Computed values

I41md NbP(001) on Pmn21 Ag3PSe4(010) by r²SCAN+rVV10 -> shortest film–substrate distance 2.48 Å